Simulation summary

crystal, symmetry, method, result
RuPtP, "F-43m, #216", r2SCAN+SOC, cell volume (12 atoms) 172.7 Å³
CaPb2CdTe2O12, "P-3, #147", r2SCAN+rVV10, cell volume (Z = 1) 242.8 Å³; volume per atom 13.49 Å³